First-principles data

Sr2MnZrO6 (space group Fm-3m) / r²SCAN+U / Curie Weiss temperature: -100 K
ScZrMoO6 (space group P42nm) / r²SCAN+U / Curie Weiss temperature: -2.9 K